Computed values

RPBE gives hexagonal Pd2Ge (P-62m, no. 189) a unit cell volume of 142.3 Å³ and a number of atoms in the cell of 9.

GGA-PBEsol gives Ga2N (R-3m) a volume of the conventional unit cell (hexagonal axes, 18 atoms) of 223.4 Å³.